Simulation summary

KUCuS3 (space group Cmcm), +1.5% uniaxial strain along [001] / DFT (PBEsol) / largest Cu–ligand distance in the first coordination shell 2.335 Å / mean transverse strain ε_trans -0.319 %